{"compound": "2H-tungsten disulfide", "space_group": "P6₃/mmc", "system": "substitutional Na on the W site", "method": "r2SCAN+rVV10 with HSE06 band edges", "remark": "further charges may be stable", "E_ZPL (hole capture, initial charge -2) [eV]": 0.97, "relaxation energy for hole capture in charge state -2 [eV]": 0.05, "emission peak energy for radiative hole capture in charge state -2 [eV]": 0.92, "free-to-bound emission linewidth at room temperature (hole capture in charge state -2) [eV]": 0.12}
{"compound": "inverse spinel zinc orthostannate", "space_group": "P4₁22", "system": "substitutional Li on the Zn site, position 4a, x/a = 0, y/b = 0.22, z/c = 0", "method": "DD-RSH-CAM", "zero-phonon line for electron capture in charge state 0 [eV]": 2.87, "dFC (electron capture, initial charge state 0) [eV]": 1.47, "mean phonon energy of the q → q − 1 electron-capture transition with q = 0 [meV]": 50, "lower limit of the Huang-Rhys parameter for electron capture at q = 0": 29.7, "classical activation energy for non-radiative electron capture by a centre of charge 0 [eV]": 0.33, "PL peak position for radiative electron capture by the 0 charge state [eV]": 1.40}
{"compound": "tetragonal BiAl₂S₄", "space_group": "P4/nnc", "system": "vacancy on the S sublattice", "method": "r2SCAN with HSE06 band edges", "E_ZPL (hole capture, initial charge +1) [eV]": 2.11, "relaxation energy for hole capture in charge state +1 [eV]": 1.02, "average vibrational quantum for hole capture by a center of charge +1 [meV]": 22, "lower bound on the electron–phonon coupling strength (Huang–Rhys S) for hole capture at defect charge +1": 45.9, "classical hole capture barrier (q = +1) [eV]": 0.29, "emission peak energy for radiative hole capture in charge state +1 [eV]": 1.09}
{"compound": "sulvanite-type copper tantalum sulfide", "space_group": "P-43m", "system": "interstitial H", "method": "r2SCAN with HSE06 band edges", "zero-phonon line for electron capture in charge state +1 [eV]": 1.50, "dFC (electron capture, initial charge state +1) [eV]": 0.60, "PL peak position for radiative electron capture by the +1 charge state [eV]": 0.90, "FWHM at room temperature of the luminescence from electron capture by a centre of charge +1 [eV]": 0.46}
{"compound": "rhombohedral ZnSnF₆ (zinc hexafluorostannate)", "space_group": "R-3", "system": "F self-interstitial", "method": "r2SCAN with HSE06 band edges", "zero-phonon line for electron capture in charge state 0 [eV]": 3.97, "dFC (electron capture, initial charge state 0) [eV]": 2.62, "mean phonon energy of the q → q − 1 electron-capture transition with q = 0 [meV]": 51, "classical activation energy for non-radiative electron capture by a centre of charge 0 [eV]": 0.17, "PL peak position for radiative electron capture by the 0 charge state [eV]": 1.35, "FWHM at room temperature of the luminescence from electron capture by a centre of charge 0 [eV]": 0.99}
{"compound": "cubic Ag₃NbS₄", "space_group": "P-43m", "system": "substitutional Ni on the Nb site", "method": "r2SCAN+rVV10 with HSE06 band edges", "remark": "further charges may be stable", "zero-phonon line for electron capture in charge state 0 [eV]": 1.54, "dFC (electron capture, initial charge state 0) [eV]": 0.12, "mean phonon energy of the q → q − 1 electron-capture transition with q = 0 [meV]": 35, "lower limit of the Huang-Rhys parameter for electron capture at q = 0": 3.6, "classical activation energy for non-radiative electron capture by a centre of charge 0 [eV]": 4.02, "PL peak position for radiative electron capture by the 0 charge state [eV]": 1.41}
{"compound": "sinoite (disilicon dinitride oxide)", "system": "substitutional C on the O site", "method": "HSE", "E_ZPL (hole capture, initial charge -1) [eV]": 3.43, "relaxation energy for hole capture in charge state -1 [eV]": 1.09, "average vibrational quantum for hole capture by a center of charge -1 [meV]": 83, "lower bound on the electron–phonon coupling strength (Huang–Rhys S) for hole capture at defect charge -1": 13.1, "classical hole capture barrier (q = -1) [eV]": 1.26, "emission peak energy for radiative hole capture in charge state -1 [eV]": 2.34}
{"compound": "zinc-blende cadmium sulfide", "space_group": "F-43m", "system": "interstitial Ti", "method": "HSE", "E_ZPL (hole capture, initial charge +2) [eV]": 1.19, "relaxation energy for hole capture in charge state +2 [eV]": 0.66, "average vibrational quantum for hole capture by a center of charge +2 [meV]": 35, "lower bound on the electron–phonon coupling strength (Huang–Rhys S) for hole capture at defect charge +2": 19.0, "classical hole capture barrier (q = +2) [eV]": 0.10, "emission peak energy for radiative hole capture in charge state +2 [eV]": 0.53}